Calculated properties

formula; symmetry; system; theory; remark; result
CsKB2H8; R-3m; -; HSE; -; "calculated Eg (direct) 7.20 eV; calculated band gap with SOC 6.98 eV"
NbTaTiC3; P4mm; lattice parameters set to VTaNbC3 values; AM05; -; D(E) averaged from about 0.4 eV below to about 0.4 eV above EF 0.304 states/eV per atom
(100)-oriented AgTaO7Se2 surface; Cmcm; terminated by Se over O, from the bulk band edges; HSE; -; surface ionization potential 5.86 eV
(001)-oriented Li4SeO5 surface; C2/c; 3.9 Å thick; GGA-PBEsol; -; specific surface energy 0.68 J/m²
FrRb2Ag3As2; R-3m; -; r²SCAN+rVV10; -; "me* (DOS) 0.30 m_e; conduction band effective density of states Nc at room temperature 4.2e+18 per cm³; energy separation to the next conduction band 0.68 eV; hole eff. mass 0.94 m_e; hole density-of-states effective mass 2.8 m_e; 300 K effective density of valence-band states NV 1.2e+20 per cm³"
GaLaGe2O7; P21/c; -; r²SCAN; -; volume per atom 12.8 Å³ per atom
Bi3Y6Sb2Te; C2/m; -; r²SCAN+rVV10; metallic, and in good metals electrons carry most of the heat; "bulk modulus divided by modulus of rigidity 1.60; longitudinal acoustic velocity 4.08 km s⁻¹; transverse sound velocity 2.39 km s⁻¹; mean acoustic wave velocity 2.65 km s⁻¹; θ_Debye 253 K; glass limit of κ_lat 0.51 W m⁻¹ K⁻¹"
In2CaTe4; I422; -; PET-OMat-S (machine-learned potential); -; heat of formation -0.64 eV atom⁻¹
CuPd2W; R3m; -; r²SCAN; -; "PDOS(EF) of tungsten 5d orbitals per eV per atom of W 1.24; PDOS(EF) of palladium 4d orbitals per eV per atom of Pd 0.63; PDOS(EF) of copper 3d orbitals per eV per atom of Cu 0.20"
Al3Cu2CoTaScLi; Pm; +1.6% isotropic strain within the (001) plane; r²SCAN; -; "unit-cell edge length a 6.336 Å; b 3.900 Å; c lattice constant 6.287 Å; D_calc 6.042 g/cc; average nearest-neighbor distance ⟨dNN⟩ 2.484 Å; distance from lithium to the closest atom in its first coordination shell 2.680 Å"
lanthanum diarsenide; P21/c; Te substituting for As, Wyckoff position 4e at (0.46, 0.15, 0.67); r²SCAN+rVV10 with HSE06 band edges; -; "number of unpaired electrons (q = +1) 0.00; number of unpaired electrons (q = 0) 1; number of unpaired electrons (q = -1) 0.00"
PuPaO6; I4/m; -; r²SCAN; -; volume per atom 18.0 Å³ per atom